[HSE06] SiC (Pnnm): cell volume V (Z = 12) = 249.8 Å³
[PBE] MnP-type PtSi: cell volume = 123.0 Å³, number of formula units Z = 4, volume per atom = 15.38 Å³
[PBEsol] RbCuSe (P6₃/mmc): volume of the unit cell (6 atoms) = 152.4 Å³, volume per atom = 25.40 Å³
[r²SCAN+rVV10] ErAgTe₂ (P-42₁m): conventional cell volume (Z = 2) = 228.4 Å³, volume per atom = 28.55 Å³